[r²SCAN] monoclinic Ca2Bi2O2Se3 (space group C2/m): strongest infrared line = 485 cm-1, strongest infrared line's intensity = 1612 km/mol, total infrared intensity = 6212 km/mol, highest polar longitudinal frequency = 559 cm-1
[HSE] tetragonal Bi2OSe2 (100) (space group P4/nmm), terminated by Bi2OSe2 over Bi2OSe2, from the bulk band edges: surface electron affinity = 4.08 eV